We ran SevenNet-0 (machine-learned potential) on intermetallic MnOsSn (No. 194) and found that its cell volume V is 100.7 Å³ and its number of atoms in the cell is 6.

When Pb2Si3C3Sn2 (No. 156) is calculated with rev-vdW-DF2, the unit cell volume is 187.7 Å³, the number of atoms in the cell is 10 and the volume per atom is 18.77 Å³.

We ran r²SCAN on Ti2Pt2GaSb (titanium platinum gallium antimonide) (No. 122) and found that its unit cell volume is 450.2 Å³ and its number of formula units Z is 4.

We ran EAM (force field) on intermetallic TiTaWAl (No. 216) and found that its cell volume V is 283.7 Å³ and its number of atoms in the cell is 16.

We ran r²SCAN on Zn2SiS4 (No. 122) and found that its volume of the unit cell (Z = 4) is 563.0 Å³.

We ran r2SCAN+rVV10 on CaMg2Te3 (calcium magnesium telluride) (No. 58) and found that its unit cell volume is 786.7 Å³ and its number of formula units Z is 4.

When low quartz (SiO2) is calculated with r²SCAN, the unit-cell volume is 114.0 Å³ and the number of formula units Z is 3.

When Ge4Te3Se4 (No. 2) is calculated with r2SCAN+rVV10, the volume of the conventional unit cell is 635.8 Å³, the number of atoms in the cell is 22 and the volume per atom is 28.90 Å³.

We ran r2SCAN+rVV10 on intermetallic Ca2Au2Bi (No. 127) and found that its conventional cell volume (10 atoms) is 245.6 Å³.

We ran PET-OMAD-S (machine-learned potential) on intermetallic Ni2RuGa3 (No. 164) and found that its unit cell volume is 74.65 Å³ and its number of formula units Z is 1.

When L12 Ni3Co (No. 221) is calculated with HSE06 (remark: doubtful: the cells may be in different spin or electronic states, so their differences needn't come from the stated change), the cell volume V is 44.32 Å³ and the number of atoms in the cell is 4.

When PdCoSn6 (R-3) is calculated with HSE12, the unit-cell volume (hexagonal axes) is 560.0 Å³ and the number of formula units Z is 3.

When CaBi2O4 (calcium bismuth oxide) (No. 12) is calculated with LDA, the cell volume is 439.1 Å³, the number of formula units Z is 4 and the volume per atom is 15.68 Å³.

We ran HSE06 on Ga2SSe2 (No. 44) and found that its unit cell volume is 246.4 Å³ and its number of formula units Z is 2.

When AlGeNO2 (Imma) is calculated with GGA-PBEsol, the conventional cell volume (20 atoms) is 187.3 Å³ and the volume per atom is 9.364 Å³.

When L12 TiCo3 (Pm-3m) is calculated with GGA-PBE, the cell volume V is 46.72 Å³, the number of formula units Z is 1 and the volume per atom is 11.68 Å³.

When luzonite-type InGa3P4 (P-43m) is calculated with SCAN, the cell volume (8 atoms) is 171.4 Å³ and the volume per atom is 21.42 Å³.

When Mg2CdSe3 (C2/m) is calculated with r²SCAN, the unit-cell volume (24 atoms) is 512.8 Å³.

When ZrAlSe (zirconium aluminum selenide) (No. 129) is calculated with SCAN, the volume of the unit cell (Z = 2) is 118.5 Å³ and the volume per atom is 19.74 Å³.

We ran AM05 on intermetallic MgSc2Al (No. 225) and found that its cell volume V (16 atoms) is 328.1 Å³.

We ran r²SCAN on BeHg2SSe2 (No. 44) and found that its volume of the conventional unit cell (Z = 2) is 285.0 Å³ and its volume per atom is 23.75 Å³.

When Zr3NbC4 (zirconium niobium carbide) (No. 65) is calculated with PET-OMAD-S (machine-learned potential), the volume of the unit cell is 195.6 Å³ and the number of formula units Z is 2.

When Tl2SrPbI6 (thallium strontium lead iodide) (No. 12) is calculated with r²SCAN, the conventional cell volume is 860.1 Å³ and the number of atoms in the cell is 20.

We ran r²SCAN on LuTaO4 (Cmc21) and found that its cell volume is 313.3 Å³ and its number of atoms in the cell is 24.